CaTe3O8 in C2/c, mobile holes (h⁺); HSE06 + spin-orbit coupling; thermoelectric power (TEP) at room temperature with doping of 1e+18 per cubic centimetre 683 μV K⁻¹; thermoelectric power (TEP) at room temperature with doping of 1e+19 per cubic centimetre 485 μV K⁻¹; thermoelectric power (TEP) at room temperature with doping of 1e+20 per cubic centimetre 287 μV K⁻¹; thermoelectric power (TEP) at room temperature with doping of 1e+21 per cubic centimetre 92 μV K⁻¹